Calculated properties

Formula  Space group  Method  Electron effective mass along the lightest direction [m_e]  Largest principal electron effective mass [m_e]  DOS effective mass md* of the conduction band [m_e]  Electron effective density of states (Nc) at 300 K [per cm³]  Hole mass [m_e]  Hole effective mass along the lightest direction [m_e]
monoclinic titanium sesquisulfide  C2/m, no. 12  HSE06  0.38  2.3  0.46  7.7e+18  1.9  1.1